Simulation summary

C$_8$H$_{10}$ClNO$_3$ [P$\bar{1}$] was studied in r²SCAN+rVV10, where its energy above the ground-state hull equals 193 meV atom⁻¹, its energy of cohesion equals 4.74 eV per atom and its theoretical density equals 1.56 g/cm^3.

ordered ZrI$_{1.5}$Cl$_{1.5}$ [Amm2] was studied in HSE06 hybrid DFT, where its calculated bandgap equals 0.8 eV.

Ir3Ge7 [Im-3m] was studied in r²SCAN, harmonic, where its RMS displacement of Ge along one axis at 298 K (r2SCAN) equals 0.0699 Å.

Within LAK, NbSe2 [Pa-3] (remark: doubtful: it includes the strain energy of another functional's geometry) is found to have an enthalpy of formation of -0.4 eV per atom.

a-W$_{68}$Ti$_{17}$Al$_{15}$ was studied in r2SCAN meta-GGA (remark: a learned potential made the glass; some cells are partly ordered; this method failed its lab check), where its total thermal conductivity (300 K) equals 4.99 W/(m K), its electronic thermal conductivity κ$_e$ at T = 300 K equals 4.53 W/(m K) and its κ$_{lat}$ at T = 300 K equals 0.47 W/(m K).

Within MACE-MPA-0 (machine-learned potential), CuInSiTe$_4$ [I$\bar{4}$] is found to have an enthalpy of formation of -0.2 eV per atom.

Within r2SCAN meta-GGA, Pt$_2$Sn$_3$ [P6$_3$/mmc] is found to have a calculated bandgap of 0.0 eV.

Within r2SCAN meta-GGA, CaIn2O4 [Fd-3m] (-1.2% biaxial strain in the (001) plane) is found to have a lowest ω$_{opt}$(Γ) (< 0 if imaginary) of 91.80 cm-1.

Ag$_4$Al [Immm] (pressurized to 10 GPa) was studied in r2SCAN meta-GGA, where its lowest ω$_{opt}$(Γ) (< 0 if imaginary) equals 68.56 cm-1.

A Sn-on-Bi substitution in Bi$_2$MgO$_4$ [C2/m] was studied in HSE06 hybrid DFT, where its transition level ε(+1/−1) measured from the VBM equals 2.13 eV and its transition level ε(+1/−1) measured down from the CBM equals 1.10 eV.

Cs$_3$PS$_3$ [R3m] (uniaxially strained by -1.5% along [1$\bar{1}$00]) was studied in DFT (PBEsol) (remark: without LO-TO splitting), where its ω$_{max}$(Γ) equals 441 cm-1.

Within HSE06 hybrid DFT, Pb$_2$SeBr$_2$ [R$\bar{3}$m] (uniaxially strained by -3.6% along [1$\bar{1}$00]) is found to have a calculated E$_g$^dir of 2.018 eV.

BaYB12 [P4/mmm] was studied in r2SCAN meta-GGA, where its minimum B–B interatomic distance equals 1.63 Å, its minimum Y–B interatomic distance equals 3.03 Å and its minimum Ba–B interatomic distance equals 3.08 Å.

Within r²SCAN+rVV10, PtTe$_2$Br [C2/m] is found to have a mean Pt Bader volume of 21.3 Å^3, a mean Te Bader volume of 25.5 Å^3 and a mean Br Bader volume of 32.1 Å^3.

Within r2SCAN meta-GGA, NiRuP [F-43m] is found to have a DOS(E$_F$) of 0.42 per eV per atom.

Sc3Cu2 [P4/mbm] was studied in r2SCAN meta-GGA, where its reflectance dip wavelength equals 440 nm and its reflectance at the local minimum of the reflection spectrum equals 33 %.

Zr$_5$FeSn$_3$ [P6$_3$/mcm] was studied in r2SCAN meta-GGA, where its number of 4d electrons per zirconium atom in filled states equals 3.2, its occupied Zr 4d band center relative to the Fermi level equals -1.68 eV, its number of 3d electrons per iron atom in filled states equals 6.7, its occupied Fe 3d band center relative to the Fermi level equals -2.22 eV, its number of 5s electrons per tin atom in filled states equals 1.3 and its occupied Sn 5s band center relative to the Fermi level equals -7.78 eV.

A self-trapped hole in MgZn7Se8 [F-43m] was studied in r2SCAN meta-GGA (remark: no self-trapped carrier was found), where its self-trapping energy equals 0.00 eV.

Within r2SCAN meta-GGA, VWIr$_2$ [Cmmm] is found to have a DOS(E$_F$) of 0.73 per eV per atom.

Hf$_4$TiN$_4$ [I4/m] was studied in r²SCAN+DMFT at 600 K, where its share of the density of states projected onto magnetic ions at the poorer gap edge in dynamical mean-field theory (0 if there is no gap or a wide band sets it) equals 0.00 %.

the (100) GaRuSbO$_6$ surface [P4$_2$nm] (O (out of 3 O) termination above 2 O (out of 3 O) and GaRuSb, from the bulk band edges) was studied in r2SCAN meta-GGA, where its E$_{vac}$ − E$_{CBM}$ equals 5.2 eV.

Within r²SCAN+rVV10, BaSb [P-62m] is found to have an average electron effective mass of 0.22 m0.

Within r2SCAN meta-GGA, Al$_2$WO$_6$ [P4$_2$/mnm] (T = 300 K) is found to have a cubic force at classical thermal amplitudes (% of harmonic) of 13, a 4ph percentage of the scattering rate of heat-carrying modes of 3 and a coherences' conductivity κ$_C$ as a percentage of total lattice thermal conductivity of 4.

strontium scandate [Ama2] was studied in r2SCAN meta-GGA (remark: without LO-TO splitting), where its ω$_{max}$(Γ) equals 736 cm-1.